Simulation summary

NpSn3 [P4/mmm, No. 123]; r2SCAN+SOC; net magnetic moment: 0.00 μB per formula unit
Li2CrSe2 [P-4m2, No. 115]; PBEsol (remark: another spin order may be lower); total spin moment per formula unit: 4.0 μB
CdTi4(AsO4)6 [R-3, No. 148]; r²SCAN; net magnetic moment: 0.00 μB/formula unit
La9Ru4In5 [I4/mmm]; r²SCAN; total magnetic moment per formula unit: 0.00 μB
InGa7Nb8O32 [Cm, No. 8]; r2SCANh; magnetic moment: 0.00 μB/formula unit
TlBrCl [Fmm2, No. 42]; r2SCAN+rVV10; magnetic moment: 0.00 μB per formula unit
AlOF [P21/c]; r²SCAN; net moment: 0.00 μB/formula unit
PtPb [P63/mmc, No. 194]; r²SCAN; total spin moment per formula unit: 0.00 μB
Ba2IrO5 [Pnma]; r²SCAN; total spin moment: 0.00 μB per formula unit
YPdRuO5 [Pbam, No. 55]; HSE06; net moment: 0.00 μB/formula unit
Nb8V2Ge7 [P-31m]; PBE; net magnetic moment: 0.00 μB per formula unit
laihunite (Fe3Si2O8); r2SCAN+U; net magnetic moment: 0.00 μB/formula unit
LaAcMo2N6 [Pc]; r2SCAN+D4; total spin moment per formula unit: 0.00 μB
NpAs2 [P4/nmm, No. 129]; r²SCAN (remark: other calculations of this phase find no net moment); total spin moment per formula unit: 3.04 μB
TiNiBe4 [Cmmm, No. 65]; r²SCAN; magnetic moment: 0.00 μB/formula unit
Co2PtPd3Ni6 [Pmm2, No. 25]; PBE (remark: another spin order may be lower); total magnetic moment: 9.37 μB/formula unit